Computed values

Crystal	Symmetry	Theory	Result
SnAg2BaS4	I222	r2SCAN	effective electron mass in the a direction 0.24 m_e; electron m* (∥ b) 0.35 m_e; effective electron mass in the c direction 0.50 m_e
MnAcCsSe3	Cmcm	r2SCAN+rVV10	effective electron mass in the c direction 1.3 m_e; effective electron mass in the a direction 7.2 m_e; electron m* (∥ b) 18 m_e
GaCa2F7	Pnma	r2SCAN	electron m* (∥ b) 0.59 m_e; effective electron mass in the c direction 0.59 m_e; effective electron mass in the a direction 0.62 m_e
MnLiHP2O7	P-1	r2SCAN+U	effective electron mass at 13° to the [11−1] direction 0.53 m_e; effective electron mass at 17° to the [1−1−1] direction 0.59 m_e; effective electron mass at 13° to the [101] direction 0.60 m_e
C20H34N2NiO10	P-1	r2SCAN+rVV10	electron mass 8° off the a-axis 13 m_e
MoW2Se2S4	P3m1	r2SCAN+rVV10	me* in the ab plane 0.44 m_e
Ni2K3O4	P2_1/m	r2SCAN+U	electron m* (∥ b) 9.9 m_e; effective electron mass at 12° to the [101] direction 18 m_e
TiLiK2P2	Ibam	r2SCAN	effective electron mass in the c direction 0.50 m_e; electron m* (∥ b) 46 m_e
SnB2O3F2	P31m	r2SCAN	me* in the ab plane 1.3 m_e; effective electron mass in the c direction 1.1 m_e
HgTeF6	P-31c	r2SCAN	me* in the ab plane 0.77 m_e; effective electron mass in the c direction 0.64 m_e
MoErO4F	P2_1/c	r2SCAN	effective electron mass in the a direction 2.5 m_e; electron effective mass perpendicular to the ab plane 3.3 m_e; electron m* (∥ b) 18 m_e
C24H30N4NiO2	P-1	r2SCAN+rVV10	electron effective mass in a direction tilted 12 degrees from the perpendicular to the ab plane 24 m_e; effective mass of electrons (5° from the normal to the a–c plane) 47 m_e
tetragonal MgBa2Si2O7	-	r2SCAN	me* in the ab plane 0.47 m_e; effective electron mass in the c direction 0.57 m_e
CaSrRb2Br6	P2_1/c	r2SCAN+rVV10	electron m* (∥ b) 0.35 m_e; electron mass transverse to that direction 0.37 m_e
Fe3CaN3	P2_1/m	r2SCAN	electron m* (∥ b) 3.2 m_e; electron effective mass along [101] 3.8 m_e; electron effective mass along [10−1] 12 m_e
WFeCa2O6	P1	r2SCAN+U	me* (3° from [001]) 1.6 m_e; electron mass 13° off the a-axis 7.0 m_e; effective mass of electrons (13° from the normal to the a–c plane) 18 m_e
MnTaVO6	P-31c	r2SCAN+U	me* in the ab plane 4.0 m_e; effective electron mass in the c direction 44 m_e
VGaSe3	P2_1/m	r2SCAN+rVV10	electron m* (∥ b) 1.2 m_e; electron mass 4° off the a-axis 2.9 m_e; electron effective mass in a direction tilted 4 degrees from the perpendicular to the ab plane 21 m_e
VScNaF6	P4_2nm	r2SCAN+U	me* in the ab plane 8.9 m_e; effective electron mass in the c direction 13 m_e
K2S5	P2_12_12_1	r2SCAN+rVV10	effective electron mass in the c direction 1.0 m_e; effective electron mass in the a direction 2.0 m_e; electron m* (∥ b) 2.7 m_e
Na2Rh2ZrO6	C2/m	r2SCAN	electron m* (∥ b) 1.6 m_e; effective electron mass at 13° to the [10−1] direction 1.6 m_e; effective electron mass at 6° to the [101] direction 4.8 m_e
Cs2MnSO4F3	P2_1/c	r2SCAN+U	effective mass of electrons normal to the (100) plane 28 m_e
Pa2Pb2S7	Imm2	r2SCAN	effective electron mass in the a direction 5.5 m_e; effective electron mass in the c direction 14 m_e; electron m* (∥ b) 27 m_e
C6H16CaN14O10	P-1	r2SCAN+rVV10	effective electron mass at 30° to the [111] direction 15 m_e
Cu2Cs2GeBr6	C2/m	r2SCAN+rVV10	electron m* (∥ b) 0.23 m_e; effective electron mass in the c direction 0.23 m_e; effective mass of electrons normal to the (100) plane 0.27 m_e
GaCdPS	R3m	r2SCAN	me* in the ab plane 0.13 m_e; effective electron mass in the c direction 0.15 m_e
Cd4SeF6	R-3m	r2SCAN	me* in the ab plane 0.22 m_e; effective electron mass in the c direction 0.30 m_e
Ta2Se3S6	P-1	r2SCAN+rVV10	electron mass 5° off the a-axis 0.68 m_e; effective electron mass at 14° to the [01−1] direction 2.7 m_e; effective mass of electrons (33° from the normal to the a–c plane) 4.8 m_e
ZrPbO3	Amm2	r2SCAN	electron m* (∥ b) 0.34 m_e; effective electron mass in the c direction 0.35 m_e; effective electron mass in the a direction 0.43 m_e
CeLi4O4	Cmcm	r2SCAN	effective electron mass in the c direction 8.3 m_e
Fe4OF7	Cmc2_1	r2SCAN+U	effective electron mass in the a direction 42 m_e
BaAg2TiO4	I222	r2SCAN	effective electron mass in the a direction 0.60 m_e; electron m* (∥ b) 0.72 m_e; effective electron mass in the c direction 0.89 m_e